Computed values

According to r2SCAN+rVV10, the sodium promethium holmium selenide Na$_3$Pm$_2$HoSe$_6$ (space group C2/m, monoclinic) has a DOS effective mass m$_d$* of the conduction band of 1.3 mₑ, an effective density of states in the conduction band at 300 K of 3.6e+19 cm^-3, an E$_{CB2}$ − E$_{CB1}$ of 0.36 eV, a m$_h$ of 0.96 mₑ, a density of states effective mass of holes of 1.8 mₑ and a valence-band effective DOS at 300 K of 6.1e+19 cm^-3.

At the r2SCAN+rVV10 level, the thallium protactinium sulfide Tl$_3$PaS$_4$ (space group Cmmm, orthorhombic) shows a DOS effective mass m$_d$* of the conduction band of 3.2 mₑ, an effective density of states in the conduction band at 300 K of 1.4e+20 cm^-3, an E$_{CB2}$ − E$_{CB1}$ of 0.10 eV, a m$_h$ of 0.59 mₑ, a density of states effective mass of holes of 0.77 mₑ and a valence-band effective DOS at 300 K of 1.7e+19 cm^-3.

At the r2SCAN+rVV10 level, BaAg2GeSeS3 (space group Cm) shows a DOS effective mass m$_d$* of the conduction band of 0.22 mₑ, an effective density of states in the conduction band at 300 K of 2.6e+18 cm^-3, an E$_{CB2}$ − E$_{CB1}$ of 1.96 eV, a m$_h$ of 0.53 mₑ, a density of states effective mass of holes of 0.54 mₑ and a valence-band effective DOS at 300 K of 9.9e+18 cm^-3.

According to r²SCAN, the hafnium zirconium nitride Hf$_2$ZrN$_4$ (space group Cmcm, orthorhombic) has a DOS effective mass m$_d$* of the conduction band of 0.63 mₑ, an effective density of states in the conduction band at 300 K of 1.2e+19 cm^-3, an E$_{CB2}$ − E$_{CB1}$ of 0.71 eV, a m$_h$ of 0.91 mₑ, a density of states effective mass of holes of 1.3 mₑ and a valence-band effective DOS at 300 K of 3.9e+19 cm^-3.

According to r2SCAN+U, the barium zinc molybdenum fluoride BaZnMoF$_7$ (space group P2$_1$/c, monoclinic) has a DOS effective mass m$_d$* of the conduction band of 0.60 mₑ, an effective density of states in the conduction band at 300 K of 1.2e+19 cm^-3, an energy separation to the next conduction band of the same spin of 0.48 eV, a density of states effective mass of holes of 32 mₑ, a valence-band effective DOS at 300 K of 4.6e+21 cm^-3 and a ΔE to next VB (same spin) of 0.00 eV.

According to r2SCAN+U, the potassium manganese fluoride KMnF$_6$ (space group P$\bar{1}$, triclinic) has a DOS effective mass m$_d$* of the conduction band of 4.7 mₑ, an effective density of states in the conduction band at 300 K of 2.6e+20 cm^-3, an energy separation to the next conduction band of the same spin of 3.47 eV, a spin splitting between the conduction band edges of 2.47 eV, a m$_h$ of 7.2 mₑ and a density of states effective mass of holes of 8.4 mₑ.

At the r²SCAN level, the silver iridium fluoride Ag$_2$IrF$_6$ (space group C2/m, monoclinic) shows a DOS effective mass m$_d$* of the conduction band of 7.6 mₑ, an effective density of states in the conduction band at 300 K of 5.2e+20 cm^-3, an energy separation to the next conduction band of the same spin of 2.10 eV, a spin splitting between the conduction band edges of 1.56 eV, a m$_h$ of 2.8 mₑ and a density of states effective mass of holes of 2.4 mₑ.

According to r2SCAN+rVV10, C$_6$H$_5$Br$_3$Se (space group C2/c, monoclinic) has a DOS effective mass m$_d$* of the conduction band of 1.1 mₑ, an effective density of states in the conduction band at 300 K of 3e+19 cm^-3, an E$_{CB2}$ − E$_{CB1}$ of 0.00 eV, a m$_h$ of 0.59 mₑ, a density of states effective mass of holes of 1.9 mₑ and a valence-band effective DOS at 300 K of 6.6e+19 cm^-3.

At the r²SCAN level, BiI$_3$O$_9$ (space group P2$_1$/c, monoclinic) shows a DOS effective mass m$_d$* of the conduction band of 0.84 mₑ, an effective density of states in the conduction band at 300 K of 1.9e+19 cm^-3, an E$_{CB2}$ − E$_{CB1}$ of 0.02 eV, a m$_h$ of 3.4 mₑ, a density of states effective mass of holes of 4.5 mₑ and a valence-band effective DOS at 300 K of 2.4e+20 cm^-3.

At the r2SCAN+rVV10 level, C$_{16}$H$_{20}$N$_2$O$_6$ (space group P$\bar{1}$, triclinic) shows a DOS effective mass m$_d$* of the conduction band of 9.7 mₑ, an effective density of states in the conduction band at 300 K of 7.6e+20 cm^-3, an E$_{CB2}$ − E$_{CB1}$ of 0.07 eV, a m$_h$ of 8.4 mₑ, a density of states effective mass of holes of 9.9 mₑ and a valence-band effective DOS at 300 K of 7.9e+20 cm^-3.

As measured, CuI (γ, F-43m) has a hole mass of 1.4 m_e. According to r2SCAN+rVV10, CuI (space group P4/nmm) has a DOS effective mass m$_d$* of the conduction band of 0.23 mₑ, an effective density of states in the conduction band at 300 K of 2.8e+18 cm^-3, an E$_{CB2}$ − E$_{CB1}$ of 1.31 eV, a m$_h$ of 0.76 mₑ, a density of states effective mass of holes of 1.9 mₑ and a valence-band effective DOS at 300 K of 6.6e+19 cm^-3.

At the r2SCAN+rVV10 level, the thallium gallium chloride TlGaCl$_4$ (space group Pnma, orthorhombic) shows a DOS effective mass m$_d$* of the conduction band of 1.9 mₑ, an effective density of states in the conduction band at 300 K of 6.6e+19 cm^-3, an E$_{CB2}$ − E$_{CB1}$ of 0.00 eV, a m$_h$ of 2.9 mₑ, a density of states effective mass of holes of 5.3 mₑ and a valence-band effective DOS at 300 K of 3e+20 cm^-3.

At the r²SCAN level, the potassium silver zinc fluoride KAg$_2$ZnF$_5$ (space group Immm, orthorhombic) shows a DOS effective mass m$_d$* of the conduction band of 0.51 mₑ, an effective density of states in the conduction band at 300 K of 9e+18 cm^-3, an E$_{CB2}$ − E$_{CB1}$ of 4.35 eV, a m$_h$ of 4.6 mₑ, a density of states effective mass of holes of 9.1 mₑ and a valence-band effective DOS at 300 K of 6.9e+20 cm^-3.

According to r²SCAN, BaEuInNbO$_6$ (space group F$\bar{4}$3m, cubic) has a DOS effective mass m$_d$* of the conduction band of 8.4 mₑ, an effective density of states in the conduction band at 300 K of 6.1e+20 cm^-3, an energy separation to the next conduction band of the same spin of 0.00 eV, a spin splitting between the conduction band edges of 0.02 eV, a m$_h$ of 28 mₑ and a density of states effective mass of holes of 27 mₑ.

According to r²SCAN, CCsN$_4$O$_2$ (space group P$\bar{1}$, triclinic) has a DOS effective mass m$_d$* of the conduction band of 23 mₑ, an effective density of states in the conduction band at 300 K of 2.7e+21 cm^-3, an E$_{CB2}$ − E$_{CB1}$ of 0.62 eV, a m$_h$ of 20 mₑ, a density of states effective mass of holes of 13 mₑ and a valence-band effective DOS at 300 K of 1.2e+21 cm^-3.

At the r²SCAN level, Li3Bi2PuSe6 (space group C2/m) shows a DOS effective mass m$_d$* of the conduction band of 12 mₑ, an effective density of states in the conduction band at 300 K of 1e+21 cm^-3, an energy separation to the next conduction band of the same spin of 0.00 eV, a density of states effective mass of holes of 21 mₑ, a valence-band effective DOS at 300 K of 2.5e+21 cm^-3 and a ΔE to next VB (same spin) of 0.09 eV.

At the r²SCAN level, the cadmium zinc oxide CdZnO$_2$ (space group Cm, monoclinic) shows a DOS effective mass m$_d$* of the conduction band of 0.12 mₑ, an effective density of states in the conduction band at 300 K of 9.9e+17 cm^-3, an E$_{CB2}$ − E$_{CB1}$ of 4.50 eV, a m$_h$ of 1.5 mₑ, a density of states effective mass of holes of 2.8 mₑ and a valence-band effective DOS at 300 K of 1.2e+20 cm^-3.

According to r2SCAN+rVV10, the magnesium chromium telluride MgCr$_2$Te$_4$ (space group Fd$\bar{3}$m, cubic) has a DOS effective mass m$_d$* of the conduction band of 1.7 mₑ, an effective density of states in the conduction band at 300 K of 5.4e+19 cm^-3, an energy separation to the next conduction band of the same spin of 0.00 eV, a spin splitting between the conduction band edges of 0.57 eV, a m$_h$ of 1.1 mₑ and a density of states effective mass of holes of 1.5 mₑ.

According to r2SCAN+rVV10, the rubidium bismuth plutonium sulfide Rb$_3$Bi$_2$PuS$_6$ (space group C2/m, monoclinic) has a DOS effective mass m$_d$* of the conduction band of 8.7 mₑ, an effective density of states in the conduction band at 300 K of 6.5e+20 cm^-3, an energy separation to the next conduction band of the same spin of 0.00 eV, a density of states effective mass of holes of 19 mₑ, a valence-band effective DOS at 300 K of 2.1e+21 cm^-3 and a ΔE to next VB (same spin) of 0.19 eV.

According to r²SCAN, Li3YBi2S6 (space group C2/m) has a DOS effective mass m$_d$* of the conduction band of 1.0 mₑ, an effective density of states in the conduction band at 300 K of 2.5e+19 cm^-3, an E$_{CB2}$ − E$_{CB1}$ of 0.65 eV, a m$_h$ of 0.49 mₑ, a density of states effective mass of holes of 0.68 mₑ and a valence-band effective DOS at 300 K of 1.4e+19 cm^-3.

According to r2SCAN+rVV10, Cl$_8$CsH$_2$Sb (space group P$\bar{1}$, triclinic) has a DOS effective mass m$_d$* of the conduction band of 2.4 mₑ, an effective density of states in the conduction band at 300 K of 9.2e+19 cm^-3, an E$_{CB2}$ − E$_{CB1}$ of 3.79 eV, a m$_h$ of 6.2 mₑ, a density of states effective mass of holes of 7.5 mₑ and a valence-band effective DOS at 300 K of 5.2e+20 cm^-3.

According to r2SCAN+rVV10, the aluminum telluride AlTe (space group R$\bar{3}$m, rhombohedral) has a DOS effective mass m$_d$* of the conduction band of 1.4 mₑ, an effective density of states in the conduction band at 300 K of 4.1e+19 cm^-3, an E$_{CB2}$ − E$_{CB1}$ of 0.44 eV, a m$_h$ of 0.40 mₑ, a density of states effective mass of holes of 0.66 mₑ and a valence-band effective DOS at 300 K of 1.3e+19 cm^-3.

According to r2SCAN+rVV10, C$_{16}$H$_{14}$Cu$_2$I$_2$N$_4$S$_2$ (space group P2$_1$/c, monoclinic) has a DOS effective mass m$_d$* of the conduction band of 4.2 mₑ, an effective density of states in the conduction band at 300 K of 2.2e+20 cm^-3, an E$_{CB2}$ − E$_{CB1}$ of 0.00 eV, a m$_h$ of 2.9 mₑ, a density of states effective mass of holes of 6.5 mₑ and a valence-band effective DOS at 300 K of 4.1e+20 cm^-3.

According to r2SCAN+U, CaMg30NiO32 (space group P4/mmm) has a DOS effective mass m$_d$* of the conduction band of 12 mₑ, an effective density of states in the conduction band at 300 K of 1.1e+21 cm^-3, an energy separation to the next conduction band of the same spin of 0.20 eV, a spin splitting between the conduction band edges of 0.70 eV, a m$_h$ of 2.0 mₑ and a density of states effective mass of holes of 3.4 mₑ.

According to r²SCAN, Ba$_3$N$_6$Si$_2$Sr$_2$ (space group C2/c, monoclinic) has a DOS effective mass m$_d$* of the conduction band of 0.54 mₑ, an effective density of states in the conduction band at 300 K of 9.9e+18 cm^-3, an E$_{CB2}$ − E$_{CB1}$ of 0.45 eV, a m$_h$ of 1.8 mₑ, a density of states effective mass of holes of 2.8 mₑ and a valence-band effective DOS at 300 K of 1.2e+20 cm^-3.

At the r²SCAN level, Cs2CaH2F2 (space group I4/mmm) shows a DOS effective mass m$_d$* of the conduction band of 1.6 mₑ, an effective density of states in the conduction band at 300 K of 5.3e+19 cm^-3, an E$_{CB2}$ − E$_{CB1}$ of 0.12 eV, a m$_h$ of 1.6 mₑ, a density of states effective mass of holes of 4.5 mₑ and a valence-band effective DOS at 300 K of 2.4e+20 cm^-3.

At the r2SCAN+rVV10 level, Na2BeTe2 (space group Ibam) shows a DOS effective mass m$_d$* of the conduction band of 1.1 mₑ, an effective density of states in the conduction band at 300 K of 2.9e+19 cm^-3, an E$_{CB2}$ − E$_{CB1}$ of 0.73 eV, a m$_h$ of 1.3 mₑ, a density of states effective mass of holes of 2.9 mₑ and a valence-band effective DOS at 300 K of 1.2e+20 cm^-3.

According to r²SCAN, ZrRuIrAl intermetallic (space group F$\bar{4}$3m, cubic) has a DOS effective mass m$_d$* of the conduction band of 2.2 mₑ, an effective density of states in the conduction band at 300 K of 8.3e+19 cm^-3, an E$_{CB2}$ − E$_{CB1}$ of 0.00 eV, a m$_h$ of 0.17 mₑ, a density of states effective mass of holes of 0.49 mₑ and a valence-band effective DOS at 300 K of 8.7e+18 cm^-3.

At the r2SCAN+rVV10 level, (O2)SnF5 (space group C2) shows a DOS effective mass m$_d$* of the conduction band of 22 mₑ, an effective density of states in the conduction band at 300 K of 2.5e+21 cm^-3, an energy separation to the next conduction band of the same spin of 4.31 eV, a spin splitting between the conduction band edges of 0.66 eV, a m$_h$ of 30 mₑ and a density of states effective mass of holes of 17 mₑ.

According to r2SCAN+rVV10, KTl2NpBr6 (space group P21/c) has a DOS effective mass m$_d$* of the conduction band of 13 mₑ, an effective density of states in the conduction band at 300 K of 1.2e+21 cm^-3, an energy separation to the next conduction band of the same spin of 0.00 eV, a spin splitting between the conduction band edges of 0.69 eV, a density of states effective mass of holes of 17 mₑ and a valence-band effective DOS at 300 K of 1.8e+21 cm^-3.

According to r2SCAN+rVV10, C$_{12}$H$_6$N$_4$O$_2$Zn (space group Pc, monoclinic) has a DOS effective mass m$_d$* of the conduction band of 7.2 mₑ, an effective density of states in the conduction band at 300 K of 4.8e+20 cm^-3, an E$_{CB2}$ − E$_{CB1}$ of 0.03 eV, a m$_h$ of 2.1 mₑ, a density of states effective mass of holes of 2.5 mₑ and a valence-band effective DOS at 300 K of 1e+20 cm^-3.

According to r²SCAN, Cm(CN2)F (space group Cmcm) has a DOS effective mass m$_d$* of the conduction band of 1.4 mₑ, an effective density of states in the conduction band at 300 K of 4.2e+19 cm^-3, an energy separation to the next conduction band of the same spin of 0.31 eV, a m$_h$ of 1.2 mₑ, a density of states effective mass of holes of 1.3 mₑ and a valence-band effective DOS at 300 K of 3.9e+19 cm^-3.